Simulation summary

Task: estimate the r²SCAN+rVV10 result for CdAlGeAs3 in I-4.
Answer: net magnetic moment 0.00 μB per formula unit

Q: What does r²SCAN+rVV10 give for Au$_6$TiHf$_3$ in #38 (remark: another spin order may be lower)?
A: The net moment is 1.7 μB/formula unit.

Q: What does r²SCAN+D4 give for antimony sulfochloride (SbSCl) in #6?
A: The net magnetic moment is 0.00 μB per formula unit.

Task: estimate the r²SCAN result for SrYbSi4N7 in P63mc.
Answer: net magnetic moment 1.00 μB per formula unit

Q: What does r²SCAN+rVV10 give for NpCa$_2$Rb$_3$S$_6$ in #12?
A: The magnetic moment is 2.00 μB per formula unit.

Q: What does r²SCAN+U give for Mn$_4$CaO$_5$ in #82?
A: The total magnetic moment per formula unit is 0.00 μB.

Task: estimate the r²SCAN+rVV10 result for ScCu$_2$YTe$_4$ in #10.
Answer: magnetic moment 0.00 μB/formula unit

Task: estimate the r²SCAN result for samarium calcium oxoborate (Ca$_4$SmO(BO$_3$)$_3$) in #8 (remark: 4f moments left out).
Answer: total spin moment 0.00 μB per formula unit

Q: What does r²SCAN+D4 give for Ho$_4$O$_5$Br$_2$ in #115 (remark: 4f moments left out)?
A: The magnetic moment per formula unit is 0.00 μB.

Q: What does LDA give for GaCoIr$_2$ in #123 (remark: not the ground state)?
A: The net magnetic moment is 1.19 μB/formula unit.

Q: What does r²SCAN+U give for Co$_2$(SO$_4$)$_2$(OH)·H$_2$O in #1 (remark: the magnetic order is undecided)?
A: The magnetic moment is 1.00 μB per formula unit.

Q: What does r²SCAN give for FeTiGe in #62?
A: The magnetic moment per formula unit is 2.03 μB.

Q: What does HSE give for TeSeO$_4$ in #46?
A: The total magnetic moment per formula unit is 0.00 μB.

Q: What does r²SCAN+rVV10 give for TiSnPo in P4/nmm?
A: The net moment is 0.00 μB/formula unit.

Task: estimate the r²SCAN+rVV10 result for SnIn$_2$ZnN$_4$ in #82.
Answer: net magnetic moment 0.00 μB per formula unit

Q: What does r²SCAN+rVV10 give for YCeC$_2$Cl$_2$ in #8?
A: The total magnetic moment is 0.9 μB per formula unit.

Q: What does r²SCAN give for Rb4Au3Br in Im-3m?
A: The net magnetic moment is 0.00 μB/formula unit.

Q: What does r²SCAN-L give for spinel zinc thiochromite (remark: in its own antiferromagnetic order)?
A: The magnetic moment is 0.00 μB/formula unit.

Q: What does r²SCAN give for Ru$_2$Ni$_5$ in #15 (remark: the magnetic order is undecided)?
A: The net magnetic moment is 3.96 μB/formula unit.

Task: estimate the HSE result for Sr2CoCu in R3m (remark: another spin order may be lower).
Answer: magnetic moment per formula unit 1.9 μB

Q: What does r²SCAN give for Pt$_2$PdCo$_2$ in #12?
A: The total magnetic moment per formula unit is 5.23 μB.

Q: What does GGA-PBE give for FeZnO$_2$ in #123 (remark: another spin order may be lower)?
A: The magnetic moment is 3.19 μB per formula unit.

Q: What does GGA-PBE give for Rb$_2$ICl$_2$ in #65?
A: The total magnetic moment is 0.00 μB per formula unit.

Task: estimate the r²SCAN result for Co$_3$YGeB in #191 (remark: the magnetic order is undecided).
Answer: net moment per formula unit 0.00 μB